Calculated properties

cubic La3Bi2Ga3O12 in Ia-3d was studied in r2SCANh, where its unit-cell volume (160 atoms) equals 2326 Å³. Within DFT (r2SCAN), trigonal CaCoCrVSe6 in P312 is found to have a volume of the conventional unit cell of 221.3 Å³ and a number of atoms in the cell of 10. orthorhombic InGaSSe in Pmn21 was studied in PET-MAD-S 1.6+D3(BJ) (machine-learned potential), where its unit-cell volume (8 atoms) equals 190.1 Å³. Within WC, Ba in Im-3m is found to have a cell volume (2 atoms) of 116.3 Å³. cubic ZnAl2Se4 in Fd-3m was studied in PET-OMAD-S (machine-learned potential), where its cell volume equals 1175 Å³, its number of atoms in the cell equals 56 and its volume per atom equals 20.98 Å³. tetragonal AcTaO4 in I41/a was studied in DFT (r2SCAN), where its unit cell volume equals 367.2 Å³, its number of atoms in the cell equals 24 and its volume per atom equals 15.30 Å³. Within r2SCAN+rVV10, trigonal CaBiInCl6 in P-31c is found to have a unit cell volume (Z = 2) of 568.1 Å³. Within DFT (r2SCAN), monoclinic BeB4S7 in Cc is found to have a unit-cell volume of 684.5 Å³ and a number of atoms in the cell of 48. Within DFT (r2SCAN), Ca2YTh3Sb6 in C2/m is found to have a unit cell volume of 772.8 Å³, a number of formula units Z of 2 and a volume per atom of 32.20 Å³. monoclinic K2PbCl4 in C2/m was studied in DFT (PBEsol), where its volume of the unit cell (Z = 2) equals 426.8 Å³. Within DFT (PBEsol), orthorhombic Fe3Pd in Cmmm is found to have a unit cell volume (8 atoms) of 98.34 Å³. Ni3GaP3 in Imm2 was studied in r2SCAN+rVV10, where its cell volume (Z = 2) equals 212.5 Å³.